First-principles data

According to r²SCAN+rVV10, NaCeCuCl₆ (sodium cerium copper chloride) (space group C2/c, #15) has a spin polarisation at Fermi level of 100 %.
According to r2SCAN, Pd₅Pt₃ intermetallic (space group R3̄m, #166) has a spin polarisation at Fermi level of -22 %.